Calculated properties

Compound  Space group  Method  Result
alpha-Sn2P2O7  P21/c  HSE06  conventional cell volume 359.5 Å³; number of formula units Z 2
ε-FeSi  P213  PBEsol  conventional cell volume 85.53 Å³; number of atoms in the cell 8
Mg1 Mn1 O3  Pnma  r2SCAN+U  conventional cell volume 182.0 Å³; number of formula units Z 4
Cd1 Te1  -  PBE  conventional cell volume (8 atoms) 294.3 Å³
C2 O4 Pb1  C2/c  r2SCAN+rVV10  conventional cell volume 361.4 Å³; number of formula units Z 4
Cu1 Ho1 Si1  P63/mmc  PBE  conventional cell volume (Z = 2) 110.4 Å³
antifluorite Be2Si  -  LDA  conventional cell volume 141.1 Å³; number of formula units Z 4
NaCl-type LaBi  -  PBE  conventional cell volume 295.5 Å³; number of formula units Z 4
Hg3PaCl6  C2/m  r2SCAN+rVV10  conventional cell volume (Z = 2) 636.6 Å³
YPtAs  P-6m2  vdW-DF2  conventional cell volume (Z = 1) 67.01 Å³
B2 O9 Te2  Pnnn  HSE06  conventional cell volume 370.2 Å³; number of atoms in the cell 26
Cs2MnCl7  I4/mmm  HSE06  conventional cell volume 646.2 Å³; number of atoms in the cell 20